Computed values

At the r²SCAN level, Ag2Au6Sn (space group C2/m, no. 12) shows an unscreened Drude plasma frequency ħω_p of 6.87 eV, a lowest bare plasma energy over all polarisations of 6.51 eV, a Q_LSP (−ε′/ε″) at 633 nm of 1.5, a solar absorptivity of the opaque material of 23 %, a luminous transmittance T_lum for a 10 nm thin film of 35 % and a bandwidth of hyperbolic dispersion of 0.00 eV.
At the GGA-PBEsol level, PdSe2F (space group C2221, no. 20) shows a bulk elastic modulus of 75 GPa.
According to r²SCAN, RbCoRhS3 (space group P21/m, no. 11) has a formation energy from the elements of -0.78 eV/atom.
At the r²SCAN level, SrCa2Ag2Al7 (space group R-3m, no. 166) shows a CIE 1976 lightness of 82, an a* (CIELAB colour) of -1, a color parameter b* of 2 and a metric chroma C*ab of 2.
According to r2SCAN and r2SCAN+rVV10, Zn(NH3)CO3 (space group Pna21, no. 33) (remark: signs depend on the cell's orientation) has a linear EO (Pockels) coefficient r42 of -2.09 pm/V, a linear EO (Pockels) coefficient r33 of -1.87 pm/V, a linear EO (Pockels) coefficient r23 of -0.98 pm/V, a linear EO (Pockels) coefficient r13 of 0.47 pm/V and a linear EO (Pockels) coefficient r51 of -0.03 pm/V.
At the r²SCAN level, KNaBeGeCl6 (space group R3, no. 146) ((0001) in-plane biaxial strain of +1%) shows a cell volume per atom of 28.1 Å^3/atom.
According to r2SCAN+rVV10, Ta2Sb2S7 (space group Imm2, no. 44) (temp. 600 K) has a median phonon MFP for thermal transport of 19 nm, a v_median of heat-carrying phonons of 2.0 km s⁻¹ and a median τ of heat-carrying phonons of 7.8 ps.
At the HSE level, Ca2ZrO4 (space group Pbam) (temperature: 300) shows a κL along c at 300 K (HSE06, phonon BTE) of 12.88 W/mK.